Computed values

Zr₂Ga₂SiTe [Cmcm] by r2SCAN+rVV10 => volume of the conventional unit cell (24 atoms) 468.0 Å³, volume per atom 19.50 Å³
Li₂CaGeO₄ (lithium calcium germanate) [I4̄2m] by HSEsol => conventional cell volume 168.5 Å³, number of atoms in the cell 16
CaAg₂SnSe₄ [Imma] by r2SCAN => conventional cell volume 749.1 Å³, number of atoms in the cell 32
Ta₂Se [P4/nmm] by r2SCAN+rVV10 => unit cell volume 113.2 Å³, number of formula units Z 2
LuIr₂ [I4/mmm] by PBE => cell volume V (6 atoms) 111.8 Å³, volume per atom 18.64 Å³
RbBa₂P₅O₁₅ [Pc] by B3LYP => unit cell volume (Z = 2) 731.9 Å³, volume per atom 15.91 Å³
HfMn₃Rh₄ [R3̄m] by r2SCAN => conventional cell volume (hexagonal axes) 355.2 Å³, number of formula units Z 3
RbCl₂ [C2/m] by PBEsol => cell volume V 417.1 Å³, number of formula units Z 4
BaTa₂O₆ (barium metatantalate) [P3̄1m] by MS2 => cell volume (Z = 1) 141.4 Å³
Sr₂ScIr₄Ge₃ [P4̄m2] by r2SCAN => unit-cell volume 193.3 Å³, number of atoms in the cell 10, volume per atom 19.33 Å³
Sc3Rh2Pt [P4/mmm] by LDA => unit-cell volume 96.95 Å³, number of formula units Z 1
ScZr₂O₅Br [P2₁/m] by HSE06+D3 => volume of the unit cell (Z = 2) 247.9 Å³